Calculated properties

| crystal | space group | functional | remark | result |
|---|---|---|---|---|
| C7H6N4NiS2 | P2_1/c | r²SCAN+rVV10 | - | electron effective mass m* 39.00 m₀ |
| ScIrPtIn | I-4m2 | r²SCAN | metallic, and in good metals electrons carry most of the heat | Pugh's ratio B/G 2.13; longitudinal acoustic velocity 4.64 km s⁻¹; transverse sound velocity 2.49 km s⁻¹; average acoustic velocity 2.78 km s⁻¹; Debye temp. 323 K; minimum phonon thermal conductivity 0.81 W m-1 K-1 |